Computed values

* SnGe3Si6 (space group Imm2), -1.5% biaxial strain in the (100) plane: GGA-PBEsol lowest zone-centre optic mode frequency (negative when imaginary) 49.12 cm^-1
* NaScBi$_{2}$O$_{6}$ (space group No. 146): r²SCAN lowest zone-centre optic mode frequency (negative when imaginary) 110.8 cm^-1
* TiNbAl2 (space group Fm-3m): DFT-LDA lowest zone-centre optic mode frequency (negative when imaginary) 154.2 cm^-1
* Ta$_{2}$NbAsP$_{2}$ (space group No. 38): MACE-MPA-0 (machine-learned potential) lowest zone-centre optic mode frequency (negative when imaginary) 88.16 cm^-1
* CdPbF$_{6}$ (space group No. 148), lattice parameters set to CdRhF$_{6}$ values: SevenNet-l3i5 (machine-learned potential) lowest zone-centre optic mode frequency (negative when imaginary) 80.39 cm^-1
* SrIn$_{2}$H$_{2}$ (space group No. 164): HSEsol lowest zone-centre optic mode frequency (negative when imaginary) 84.40 cm^-1
* V$_{3}$N (space group No. 182), lattice parameters set to W$_{3}$N values: HSE lowest zone-centre optic mode frequency (negative when imaginary) -129.0 cm^-1
* Be2CuAlTe4 (space group I-42m): HSE lowest zone-centre optic mode frequency (negative when imaginary) 78.37 cm^-1